Simulation summary

We ran PET-MAD-S 1.6 (machine-learned potential) on Sr3Mg2Cd2La in I4mm and found that its unit cell volume (32 atoms) is 1069 Å³ and its volume per atom is 33.41 Å³.